trigonal As2Pb2S6Sn in P-3, tin-119 Mössbauer spectra by r²SCAN+rVV10 → δ(Sn) relative to CaSnO3 or SnO2 3.98 mm/s, Sn Mössbauer ΔEQ 0.06 mm/s, main component Vzz of the EFG tensor at Sn -0.75 ×10²¹ V/m², EFG asymmetry (Sn) 0.00
orthorhombic Ba2Ga2Sn2Sr in Immm, tin-119 Mössbauer spectra by r2SCAN → δ(Sn) relative to CaSnO3 or SnO2 1.92 mm/s, Sn Mössbauer ΔEQ 0.94 mm/s, main component Vzz of the EFG tensor at Sn -10.4 ×10²¹ V/m², EFG asymmetry (Sn) 0.76
orthorhombic Au2P2Sn in Cmcm, tin-119 Mössbauer spectra by r2SCAN → δ(Sn) relative to CaSnO3 or SnO2 2.92 mm/s, Sn Mössbauer ΔEQ -0.48 mm/s, main component Vzz of the EFG tensor at Sn 5.42 ×10²¹ V/m², EFG asymmetry (Sn) 0.70
monoclinic AlSn2Ti8 in C2/m, tin-119 Mössbauer spectra by r2SCAN → δ(Sn) relative to CaSnO3 or SnO2 1.66 mm/s, Sn Mössbauer ΔEQ -0.63 mm/s, main component Vzz of the EFG tensor at Sn 7.58 ×10²¹ V/m², EFG asymmetry (Sn) 0.13
La5AgSn3 in P63/mcm, 119Sn Mössbauer spectrum by r2SCAN → δ(Sn) relative to CaSnO3 or SnO2 1.89 mm/s, Sn Mössbauer ΔEQ -0.48 mm/s, main component Vzz of the EFG tensor at Sn 5.48 ×10²¹ V/m², EFG asymmetry (Sn) 0.57
rhombohedral BaNi2Sn in R-3m, tin-119 Mössbauer spectra by r2SCAN → δ(Sn) relative to CaSnO3 or SnO2 1.56 mm/s, Sn Mössbauer ΔEQ -1.58 mm/s, main component Vzz of the EFG tensor at Sn 19.0 ×10²¹ V/m², EFG asymmetry (Sn) 0.00
tetragonal BaSnY in P4/nmm, tin-119 Mössbauer spectra by r2SCAN → δ(Sn) relative to CaSnO3 or SnO2 1.79 mm/s, Sn Mössbauer ΔEQ -0.26 mm/s, main component Vzz of the EFG tensor at Sn 3.16 ×10²¹ V/m², EFG asymmetry (Sn) 0.00
hexagonal AgLuSn in P6_3mc, tin-119 Mössbauer spectra by r2SCAN → δ(Sn) relative to CaSnO3 or SnO2 1.65 mm/s, Sn Mössbauer ΔEQ -0.43 mm/s, main component Vzz of the EFG tensor at Sn 5.15 ×10²¹ V/m², EFG asymmetry (Sn) 0.00